{"formula": "Ni1 W2", "sg": "Fm3̄m, no. 225", "xc": "LAK", "volume of the conventional unit cell (Z = 4) [Å³]": 196.4, "volume per atom [Å³]": 16.37}
{"formula": "Ge2 Hf2 Mo1 Ta1", "sg": "Pmc2₁, no. 26", "xc": "r²SCAN", "volume of the conventional unit cell [Å³]": 210.1, "number of atoms in the cell": 12}
{"formula": "In1 La3 Si1", "sg": "Pm3̄m, no. 221", "xc": "PBE", "volume of the conventional unit cell [Å³]": 185.0, "number of atoms in the cell": 5}
{"formula": "Cl2 Cu1 Na1", "sg": "P3m1, no. 156", "xc": "PET-OMat-S+D3(BJ) (machine-learned potential)", "volume of the conventional unit cell [Å³]": 91.27, "number of atoms in the cell": 4}
{"formula": "LuTaO₄ (lutetium tantalate)", "sg": "P4̄m2, no. 115", "xc": "PBE", "volume of the conventional unit cell (Z = 1) [Å³]": 68.13}
{"formula": "Tb3GaO6", "sg": "Cmc21", "xc": "r²SCAN", "volume of the conventional unit cell (40 atoms) [Å³]": 537.2}
{"formula": "Si5GeC6", "sg": "P31m", "xc": "GFN1-xTB (tight binding)", "volume of the conventional unit cell [Å³]": 142.0, "number of atoms in the cell": 12}
{"formula": "Li1 N1 O1 Si1", "sg": "P3m1, no. 156", "xc": "r²SCAN", "volume of the conventional unit cell (Z = 1) [Å³]": 37.84, "volume per atom [Å³]": 9.460}